| formula | space group | method | remark | result |
|---|---|---|---|---|
| Hf2Ru6C | Fm-3m | MS-B86bl | - | unit-cell volume 502.6 Å³; number of atoms in the cell 36 |
| hexagonal InS | P6_3/mmc | PET-MAD-S 1.6+D3(BJ) (machine-learned potential) | - | unit-cell volume (Z = 4) 210.8 Å³; volume per atom 26.35 Å³ |
| tetragonal LaInOSe2 | P4/nmm | MACE-MPA-0 (machine-learned potential) | - | unit-cell volume (10 atoms) 232.3 Å³ |
| Ge2Sb2S5 | Cm | r2SCAN | - | unit-cell volume 432.0 Å³; number of formula units Z 2; volume per atom 24.00 Å³ |
| zinc-blende InP | F-43m | AFQMC | - | unit-cell volume (8 atoms) 201.9 Å³ |
| orthorhombic Cu3AgO4 | Fmmm | SevenNet-0 (machine-learned potential) | - | unit-cell volume (Z = 4) 387.3 Å³; volume per atom 12.10 Å³ |
| wurtzite GaSb | P63mc | PBEsol | - | unit-cell volume 114.1 Å³; number of atoms in the cell 4 |
| Ca3SnTe4 | Pm-3m | r2SCAN | - | unit-cell volume 258.6 Å³; number of atoms in the cell 8 |
| monoclinic Ag2Au7Cu | Pm | EAM (force field) | - | unit-cell volume (Z = 1) 164.0 Å³; volume per atom 16.40 Å³ |
| cubic AgCl | F-43m | revPBE | - | unit-cell volume 229.0 Å³; number of atoms in the cell 8 |
| monoclinic BaSr3In | P2_1/c | r2SCAN | - | unit-cell volume (20 atoms) 990.6 Å³ |
| cubic Hg3SbS4 | P-43m | HSE06 | - | unit-cell volume 225.8 Å³; number of atoms in the cell 8 |
| hexagonal Nb4AlC3 | P6_3/mmc | r²SCAN+rVV10 | - | unit-cell volume (16 atoms) 206.6 Å³ |
| orthorhombic Sr2OF2 | Cmmm | PBEsol | - | unit-cell volume 167.5 Å³; number of formula units Z 2 |
| tetragonal KPt2P2 | I4/mmm | r2SCAN | - | unit-cell volume 218.9 Å³; number of formula units Z 2 |
| tetragonal ordered CdS0.75Te0.25 | P-4m2 | PBEsol+D3 | - | unit-cell volume (8 atoms) 210.5 Å³; volume per atom 26.32 Å³ |
| orthorhombic Sn(NH2)I | Immm | optB86b-vdW | - | unit-cell volume 448.4 Å³; number of atoms in the cell 20; volume per atom 22.42 Å³ |
| chalcostibite CuSbS2 | Pnma | PBEsol | - | unit-cell volume (16 atoms) 320.0 Å³ |
| orthorhombic MgB2Si2 | Pnnm | PBE | - | unit-cell volume 140.4 Å³; number of formula units Z 2 |
| Mg6In2Sn | P-62m | r2SCAN | - | unit-cell volume 204.3 Å³; number of atoms in the cell 9 |
| orthorhombic Ti2CoAl2Si | Cmcm | r2SCAN | - | unit-cell volume 337.4 Å³; number of atoms in the cell 24 |
| cubic CuAl | Pm-3m | PBE | - | unit-cell volume (2 atoms) 26.82 Å³ |
| Na2CuIO6 | P21/c | r2SCAN | - | unit-cell volume (Z = 2) 214.6 Å³ |
| orthorhombic MnFeGe2 | Cmmm | PET-OMat-S (machine-learned potential) | - | unit-cell volume 197.5 Å³; number of formula units Z 4 |
| YVSi | P4/nmm | r2SCAN | - | unit-cell volume 114.1 Å³; number of atoms in the cell 6 |
| Co2Cu2Al3 | I4mm | r2SCAN | - | unit-cell volume (14 atoms) 167.5 Å³ |
| tetragonal TiFe2In | P4/mmm | r2SCAN | doubtful: it relaxed to a cell whose proportions differ from the given one's by over 8% | unit-cell volume (Z = 1) 60.92 Å³ |
| antiperovskite Mn3ZnN | Pm-3m | r2SCAN | - | unit-cell volume 61.25 Å³; number of atoms in the cell 5 |
| trigonal HfTeSe | P3m1 | r²SCAN+D4 | - | unit-cell volume 85.89 Å³; number of atoms in the cell 3; volume per atom 28.63 Å³ |
| orthorhombic Ti3Cu2Al | Pmmn | LDA | - | unit-cell volume 168.9 Å³; number of atoms in the cell 12 |
| tetragonal TiNiGe2 | P4/nmm | r2SCAN | - | unit-cell volume 115.8 Å³; number of formula units Z 2 |
| Ca4PdO6 | R-3c | r2SCAN | - | unit-cell volume (hexagonal axes) 834.2 Å³; number of atoms in the cell 66 |